{"formula": "ordered Ta0.5Nb2.5C2", "sg": "C2/m", "case": "isolated Cl solute atom", "xc": "DFT (r2SCAN)", "heat of solution of chlorine on the carbon sublattice [eV]": 1.75, "solution energy of Cl on the C site at saturation [eV]": 3.88, "relaxation volume of Cl on the C site [Å³]": 10.4}